Computed values

Within r2SCAN+rVV10, Na3Sc3NpSe8 in R-3m is found to have an electron density of states mass of 7.5 m_e, an effective density of conduction states at 300 K of 5.2e+20 per cm³, a distance to the next conduction band of its spin of 0.04 eV, a hole mass of 5.0 m_e, a hole density of states mass of 4.3 m_e and an effective density of valence states at 300 K of 2.2e+20 per cm³.
Within DFT-r2SCAN, ordered Ga₀.₈₇₅Al₀.₁₂₅P in F4̄3m is found to have an electron density of states mass of 1.3 m_e, an effective density of conduction states at 300 K of 3.8e+19 per cm³, a distance to the next conduction band of 0.00 eV, a hole mass of 0.43 m_e, a hole density of states mass of 1.5 m_e and an effective density of valence states at 300 K of 4.6e+19 per cm³.
Cl₄CsCuNa₂ in Cmcm was studied in r2SCAN+rVV10, where its electron density of states mass equals 0.41 m_e, its effective density of conduction states at 300 K equals 6.7e+18 per cm³, its distance to the next conduction band equals 0.63 eV, its hole mass equals 6.7 m_e, its hole density of states mass equals 14 m_e and its effective density of valence states at 300 K equals 1.3e+21 per cm³.
Ba₂MnPaS₅ in Cmc2₁ was studied in r2SCAN+rVV10, where its electron density of states mass equals 0.75 m_e, its effective density of conduction states at 300 K equals 1.6e+19 per cm³, its distance to the next conduction band of its spin equals 0.38 eV, its hole density of states mass equals 20 m_e, its effective density of valence states at 300 K equals 2.3e+21 per cm³ and its distance to the next valence band of its spin equals 0.00 eV.
Within r2SCAN+rVV10, Sb₂Se₅Sn₂ in P3̄m1 is found to have an electron density of states mass of 0.24 m_e, an effective density of conduction states at 300 K of 3e+18 per cm³, a distance to the next conduction band of 0.63 eV, a hole mass of 0.26 m_e, a hole density of states mass of 0.95 m_e and an effective density of valence states at 300 K of 2.3e+19 per cm³.
Within r2SCAN+rVV10, Ac₂LiNaTe₄ in P2/m is found to have an electron density of states mass of 0.81 m_e, an effective density of conduction states at 300 K of 1.8e+19 per cm³, a distance to the next conduction band of 0.02 eV, a hole mass of 0.78 m_e, a hole density of states mass of 1.4 m_e and an effective density of valence states at 300 K of 4.3e+19 per cm³.
Within DFT-r2SCAN, AlAsCuO₅ in P2₁/c is found to have an electron density of states mass of 11 m_e, an effective density of conduction states at 300 K of 9.5e+20 per cm³, a distance to the next conduction band of its spin of 0.00 eV, a hole mass of 15 m_e, a hole density of states mass of 12 m_e and an effective density of valence states at 300 K of 9.9e+20 per cm³.
Ba₃Cu₂F₂O₄ in I4/mmm was studied in DFT-r2SCAN, where its electron density of states mass equals 2.7 m_e, its effective density of conduction states at 300 K equals 1.1e+20 per cm³, its distance to the next conduction band of its spin equals 0.00 eV, its hole mass equals 0.50 m_e, its hole density of states mass equals 3.0 m_e and its effective density of valence states at 300 K equals 1.3e+20 per cm³.